Simulation summary

formula  symmetry  theory  magnetic moment per atom [μB per atom]
Cr2P  P-62m  r²SCAN  0.32